Computed values

Crystal, Space group, Theory, Largest clamped Pockels coefficient r [pm/V], Largest clamped n³r over the permittivity along the field [pm/V], Clamped n³r in the best direction [pm/V]
tetragonal Li₈Mg₄Hg₃ZnP₈, P-4m2, "at 0 K, r²SCAN", 8.63, 13.45, 229.0